Computed values

Na<sub>2</sub>S<sub>2</sub>O<sub>7</sub> (P-1, No. 2)
functional: DFT-r2SCAN
rigidity modulus: 17.6 GPa
Young's modulus (Y): 44.6 GPa
Poisson ratio (ν): 0.27
theoretical density: 2.64 g/cm^3
bulk modulus: 31.1 GPa
A<sub>U</sub>: 1.5
experiment: density = 2.658 g/cm³

V<sub>2</sub>Y<sub>2</sub>O<sub>7</sub> (C2/m, No. 12)
functional: optPBE-vdW
largest on-site spin moment: 0.946 μB

CsKZn2As2 (P-3m1)
functional: r²SCAN+rVV10
heat of formation: -0.58 eV per atom

Sc5Se4 (I4/m), neutral Sc vacancy (4-fold site), 27-atom cell, Sc-rich
functional: DFT-r2SCAN
formation energy: 0.67 eV

AuPdRhTi (Pmmm, No. 47)
functional: DFT-r2SCAN
elastic constant C<sub>44</sub>: 114 GPa
elastic constant C<sub>55</sub>: 122 GPa
elastic constant C<sub>66</sub>: 136 GPa

VNb<sub>3</sub>Mn<sub>2</sub>O<sub>12</sub> (Pc, No. 7)
functional: DFT-HSE06
maximum absolute site-projected moment within Mn spheres: 4.21 μB
maximum absolute site-projected moment within V spheres: 0.16 μB

Ga<sub>2</sub>Pd<sub>4</sub>MgSc (R-3m, No. 166)
functional: DFT-r2SCAN
absolute value of eQV_zz/h at the magnesium nucleus: 0.690 MHz
highest NQR transition frequency for Mg: 0.207 MHz
EFG V<sub>zz</sub> (Ga): 0.11 ×10²¹ V/m²
asymmetry parameter η of the Ga EFG tensor: 0.00
absolute value of eQV_zz/h at the gallium nucleus: 0.465 MHz
highest NQR transition frequency for Ga: 0.233 MHz

AuRhFe<sub>4</sub> (F-43m, No. 216)
functional: DFT-r2SCAN
incompressibility: 181 GPa

Pd<sub>2</sub>RuMg<sub>8</sub> (Immm, No. 71)
functional: DFT-r2SCAN
ruthenium 4d density of states at the Fermi energy per eV per ruthenium atom: 0.92
palladium 4d density of states at the Fermi energy per eV per palladium atom: 0.11

PaMn<sub>4</sub>Li<sub>3</sub>O<sub>12</sub> (Im-3, No. 204)
functional: r²SCAN+U
effective density of states in the valence band at 300 K: 9.6e+20 per cm³
E(VB) − E(VB−1) in the spin channel of the valence-band maximum: 0.00 eV
energy spacing ΔE between the α- and β-spin valence-band tops: 0.21 eV

Pt<sub>3</sub>Na<sub>2</sub>Sb<sub>2</sub>O<sub>12</sub> (P-1, No. 2)
functional: r²SCAN+rVV10
magnetic moment per atom: 0.00 μB/atom

AlRhNb (P6<sub>3</sub>/mmc, No. 194)
functional: DFT-r2SCAN
bare plasma frequency ω<sub>pl</sub>: 4.94 eV
Fermi velocity v<sub>F</sub> (rms): 5.90 ×10⁵ m/s
resistivity–mean free path product (ρλ): 12.9 ×10⁻¹⁶ Ω m²
min. plasma freq.: 4.02 eV
maximum plasma frequency: 6.40 eV
resistivity–mean free path product along the best axis: 9.80 ×10⁻¹⁶ Ω m²

α-NbO<sub>5</sub>P, p-type carriers
functional: HSE06+SOC
thermoelectric power (TEP) at 600 K with doping of 1e+18 per cubic centimetre: 818 μV K⁻¹
thermoelectric power (TEP) at 600 K with doping of 1e+19 per cubic centimetre: 619 μV K⁻¹
thermoelectric power (TEP) at 600 K with doping of 1e+20 per cubic centimetre: 421 μV K⁻¹
thermoelectric power (TEP) at 600 K with doping of 1e+21 per cubic centimetre: 226 μV K⁻¹

In<sub>5</sub>Zn<sub>2</sub>Ti<sub>4</sub> (P2/m, No. 10)
functional: DFT-r2SCAN
Fermi-level density of states: 0.31 per eV per atom

Np2PH2Te (P-3m1)
functional: DFT-r2SCAN
cohesive energy per atom: 4.24 eV per atom
theoretical density: 9.69 g/cm^3
energy of formation including the spin-orbit interaction: -1.035 eV per atom

CoO (F-43m, No. 216), moments aligned ↑↑↓↓
functional: r²SCAN+SOC
largest on-site spin moment: 2.379 μB
largest orbital moment magnitude on any atom: 0.079 μB
experiment: CoO (rock salt, Fm-3m): ordered moment = 3.7 μB (for Co)

Ca5SnTe6 (C2/m)
functional: r²SCAN+rVV10
convex hull distance ΔE<sub>hull</sub>: 19 meV per atom
cohesive energy per atom: 4.10 eV per atom
theoretical density: 4.67 g/cm^3
energy of formation including the spin-orbit interaction: -1.623 eV per atom

SnZnAg<sub>2</sub>Cl<sub>6</sub> (R3, No. 146)
functional: DFT-r2SCAN
hole effective mass m<sub>h</sub>* in the (001) plane: 1.9 m₀
hole effective mass along c: 1.5 m₀

PbCdSe<sub>2</sub>O<sub>6</sub> (R-3, No. 148)
functional: DFT-r2SCAN
convex hull distance ΔE<sub>hull</sub>: 61 meV per atom
cohesive energy per atom: 3.66 eV per atom
theoretical density: 6.17 g/cm^3
energy of formation including the spin-orbit interaction: -1.018 eV per atom

In<sub>5</sub>ScY<sub>4</sub> (P4/mmm, No. 123)
functional: DFT-r2SCAN
bare Drude plasma energy: 3.31 eV
lowest of the three principal unscreened plasma energies: 2.63 eV
lowest bulk plasmon energy: 12.52 eV
localised surface plasmon Q factor (−ε<sub>1</sub>/ε<sub>2</sub>) for 633 nm light: 0.13
percentage of solar radiation absorbed by an opaque slab: 40 %
fraction of daylight transmitted by a 10-nm-thick film: 20 %

FeZnSi<sub>4</sub>O<sub>10</sub> (P4/ncc, No. 130)
functional: r²SCAN+U
largest sphere-integrated spin magnetisation: 3.48 μB
total energy of the lowest non-AM ordering minus that of the lowest AM ordering: -0.3 meV per magnetic atom

Nb<sub>3</sub>TeBr<sub>4</sub>Cl<sub>3</sub> (P3m1, No. 156)
functional: DFT-HSE06
calculated electronic band gap: 1.59 eV

Al<sub>6</sub>Ca<sub>4</sub>O<sub>12</sub>Te (I-43m, No. 217)
functional: DFT-HSE06
ε<sub>∞</sub>: 2.78
refractive index: 1.67
optical birefringence: 0.000
sub-bandgap reflectance: 0.063
electronic polarizability: 34.2 Å³ per formula unit

ZnFe<sub>2</sub>Ba<sub>3</sub>O<sub>9</sub> (P-3m1, No. 164)
functional: DFT-HSE06
calculated electronic band gap: 0.00 eV